Calculated properties

* B₂CS (I4̄2d): r2SCAN meta-GGA B RMS displacement per axis at 0 K 0.051 angstrom, C RMS displacement per axis at 0 K 0.046 angstrom, S RMS displacement per axis at 0 K 0.038 angstrom
* 3R-MoSeS (R3m): r²SCAN+rVV10 Mo RMS displacement per axis at 0 K 0.032 angstrom, Se RMS displacement per axis at 0 K 0.037 angstrom, S RMS displacement per axis at 0 K 0.045 angstrom
* CmHCl₂ (R3m): r²SCAN+rVV10 rms vibrational amplitude of curium atoms along a single axis at 0 K 0.031 angstrom, H RMS displacement per axis at 0 K 0.128 angstrom, Cl RMS displacement per axis at 0 K 0.055 angstrom
* MgCr₂O₆ (Amm2): r²SCAN+U Mg RMS displacement per axis at 0 K 0.054 angstrom, Cr RMS displacement per axis at 0 K 0.042 angstrom, O RMS displacement per axis at 0 K 0.066 angstrom
* Sr₄CoNbO₈ (Cmmm): r²SCAN+U Sr RMS displacement per axis at 0 K 0.039 angstrom, Co RMS displacement per axis at 0 K 0.033 angstrom, Nb RMS displacement per axis at 0 K 0.030 angstrom, O RMS displacement per axis at 0 K 0.057 angstrom
* Ba₆PdS₅ (C2/m): r²SCAN+rVV10 Ba RMS displacement per axis at 0 K 0.040 angstrom, Pd RMS displacement per axis at 0 K 0.050 angstrom, S RMS displacement per axis at 0 K 0.057 angstrom
* Nb₂SnC MAX phase: r2SCAN meta-GGA Nb RMS displacement per axis at 0 K 0.033 angstrom, Sn RMS displacement per axis at 0 K 0.035 angstrom, C RMS displacement per axis at 0 K 0.054 angstrom
* YCoGe₂ (Cmcm): r2SCAN meta-GGA Y RMS displacement per axis at 0 K 0.040 angstrom, Co RMS displacement per axis at 0 K 0.041 angstrom, Ge RMS displacement per axis at 0 K 0.041 angstrom
* ZnPdGaO4 (C2/m): r2SCAN meta-GGA Zn RMS displacement per axis at 0 K 0.041 angstrom, Pd RMS displacement per axis at 0 K 0.031 angstrom, Ga RMS displacement per axis at 0 K 0.037 angstrom, O RMS displacement per axis at 0 K 0.053 angstrom
* Ni₂GeSi (Pmc2₁): r2SCAN meta-GGA Ni RMS displacement per axis at 0 K 0.040 angstrom, Ge RMS displacement per axis at 0 K 0.038 angstrom, Si RMS displacement per axis at 0 K 0.049 angstrom
* Mn₁₁Pd₂₁ (P4/mmm): r2SCAN meta-GGA Mn RMS displacement per axis at 0 K 0.044 angstrom, Pd RMS displacement per axis at 0 K 0.036 angstrom
* Y₃NS₃ (Pnma): r2SCAN meta-GGA Y RMS displacement per axis at 0 K 0.039 angstrom, N RMS displacement per axis at 0 K 0.055 angstrom, S RMS displacement per axis at 0 K 0.051 angstrom
* CdI2-type MnI₂: r²SCAN+U+rVV10 Mn RMS displacement per axis at 0 K 0.055 angstrom, I RMS displacement per axis at 0 K 0.044 angstrom
* SrAu2 (Imma): r2SCAN meta-GGA Sr RMS displacement per axis at 0 K 0.045 angstrom, Au RMS displacement per axis at 0 K 0.039 angstrom
* CoMn4O8 (C2/m): r²SCAN+U Co RMS displacement per axis at 0 K 0.034 angstrom, Mn RMS displacement per axis at 0 K 0.039 angstrom, O RMS displacement per axis at 0 K 0.051 angstrom
* antiperovskite Mn₃ZnN (Pm3̄m): r2SCAN meta-GGA Mn RMS displacement per axis at 0 K 0.042 angstrom, Zn RMS displacement per axis at 0 K 0.043 angstrom, N RMS displacement per axis at 0 K 0.050 angstrom
* VO₂ (Pbca): r²SCAN+U V RMS displacement per axis at 0 K 0.037 angstrom, O RMS displacement per axis at 0 K 0.054 angstrom
* CuZn₂F₆ (P2₁/c): r2SCAN meta-GGA Cu RMS displacement per axis at 0 K 0.044 angstrom, Zn RMS displacement per axis at 0 K 0.044 angstrom, F RMS displacement per axis at 0 K 0.064 angstrom
* BaYCuS₃ (Cmcm): r2SCAN meta-GGA Ba RMS displacement per axis at 0 K 0.041 angstrom, Y RMS displacement per axis at 0 K 0.039 angstrom, Cu RMS displacement per axis at 0 K 0.052 angstrom, S RMS displacement per axis at 0 K 0.051 angstrom
* Zn2Al3CrO8 (R-3m): r²SCAN+U Zn RMS displacement per axis at 0 K 0.038 angstrom, Al RMS displacement per axis at 0 K 0.042 angstrom, Cr RMS displacement per axis at 0 K 0.034 angstrom, O RMS displacement per axis at 0 K 0.048 angstrom
* ZnFeF₅·2H₂O (Imma): r²SCAN+U Zn RMS displacement per axis at 0 K 0.045 angstrom, Fe RMS displacement per axis at 0 K 0.040 angstrom, O RMS displacement per axis at 0 K 0.079 angstrom, H RMS displacement per axis at 0 K 0.151 angstrom, F RMS displacement per axis at 0 K 0.067 angstrom
* FeVO₄ (Cmcm): r²SCAN+U Fe RMS displacement per axis at 0 K 0.041 angstrom, V RMS displacement per axis at 0 K 0.037 angstrom, O RMS displacement per axis at 0 K 0.057 angstrom
* SrAl₂O₄ (P2₁): r2SCAN meta-GGA Sr RMS displacement per axis at 0 K 0.042 angstrom, Al RMS displacement per axis at 0 K 0.044 angstrom, O RMS displacement per axis at 0 K 0.059 angstrom
* K₂PbO₃ (Cmc2₁): r2SCAN meta-GGA K RMS displacement per axis at 0 K 0.062 angstrom, Pb RMS displacement per axis at 0 K 0.033 angstrom, O RMS displacement per axis at 0 K 0.067 angstrom